r2SCAN meta-GGA gives Cl3FInK [P-6] a ρ_calc of 2.53 g/cc and a cohesive energy (E_coh) of 3.32 eV atom⁻¹.
r2SCAN meta-GGA predicts that Cs18Cu5O6Te6 [P1] has a ρ_calc of 4.31 g/cc, an E_hull (compound itself excluded from the hull) of 46 meV per atom and a cohesive energy (E_coh) of 2.92 eV atom⁻¹.
r2SCAN+rVV10 predicts that Bi2Li2Zr [P-3m1] has a ρ_calc of 7.16 g/cc, a cohesive energy (E_coh) of 3.36 eV atom⁻¹ and a DOS at EF of 0.194 per eV per atom.
DFT (PBEsol) gives Bi8O9Se3 [Imm2] a ρ_calc of 9.30 g/cc.
r2SCAN+rVV10 gives BeCN2 [Pnma] a ρ_calc of 2.65 g/cc, an E_hull (compound itself excluded from the hull) of 51 meV per atom and a cohesive energy (E_coh) of 5.89 eV atom⁻¹.
r2SCAN+U gives F6FeZr [P-1] a ρ_calc of 3.49 g/cc and an E_hull (compound itself excluded from the hull) of 20 meV per atom.
r2SCAN meta-GGA predicts that Pt9Si [Cmmm] has a ρ_calc of 18.91 g/cc, a cohesive energy (E_coh) of 5.75 eV atom⁻¹ and a DOS at EF of 1.01 per eV per atom.
r2SCAN meta-GGA predicts that Bi2Li3PbY3 [P-6m2] has a ρ_calc of 6.99 g/cc, an E_hull (compound itself excluded from the hull) of 30 meV per atom, a cohesive energy (E_coh) of 3.45 eV atom⁻¹ and a DOS at EF of 0.33 per eV per atom.
r2SCAN+rVV10 predicts that AsCs2K [P4/nmm] has a ρ_calc of 4.17 g/cc, an E_hull (compound itself excluded from the hull) of -3 meV per atom and a cohesive energy (E_coh) of 1.86 eV atom⁻¹.
Measurements on Al3Y (phase not stated) find a density of 3.613 g/cm³ (X-ray density). r2SCAN meta-GGA predicts that beta-Al3Y [R-3m] has a ρ_calc of 3.64 g/cc, an E_hull (compound itself excluded from the hull) of 8 meV per atom, a cohesive energy (E_coh) of 4.18 eV atom⁻¹ and a DOS at EF of 0.31 per eV per atom.
r2SCAN meta-GGA predicts that NaNi3O5Zn [P-1] has a ρ_calc of 5.98 g/cc, an E_hull (compound itself excluded from the hull) of 59 meV per atom and a cohesive energy (E_coh) of 4.37 eV atom⁻¹.
r2SCAN+rVV10 gives CsFeSe2 [C2/m] a ρ_calc of 4.65 g/cc, an E_hull (compound itself excluded from the hull) of -66 meV per atom and a cohesive energy (E_coh) of 3.75 eV atom⁻¹.